[MACE-MPA-0 (machine-learned potential)] CrB-type CaSi: conventional cell volume = 188.8 Å³, number of formula units Z = 4
[HSE12] Cu3Ag (space group I4/mmm): conventional cell volume = 108.2 Å³, number of atoms in the cell = 8, volume per atom = 13.53 Å³
[PBEsol] LiTiIrSn (space group F-43m): conventional cell volume = 243.1 Å³, number of atoms in the cell = 16, volume per atom = 15.19 Å³
[PBEsol] BaScP (space group P4/nmm): conventional cell volume (6 atoms) = 182.4 Å³